First-principles data

3C-SiC (F-43m), under 5 GPa pressure
functional: HSE06@PBE
theoretical lowest direct bandgap: 5.799 eV
experiment: SiC (3C, F-43m) at ambient pressure: smallest direct gap = 5.8 eV (X5v-X1c critical point transition, assigned with band calculation, reflectivity)

SnSi3C4 (P3m1), +1% biaxial strain in the (0001) plane
functional: PBE
theoretical lowest direct bandgap: 2.601 eV